compound  symmetry  method  result
FeO  I-4m2  r2SCAN  unit cell volume (4 atoms) 46.52 Å³
LiIn2Al2As3Se2  I-4m2  r2SCAN+rVV10  unit cell volume (20 atoms) 498.0 Å³; volume per atom 24.90 Å³
AlScLu2O6  P4/mmm  PET-OMAD-S (machine-learned potential)  unit cell volume (10 atoms) 114.1 Å³
Pd4GeSi  P4/mmm  r2SCAN  unit cell volume (6 atoms) 95.55 Å³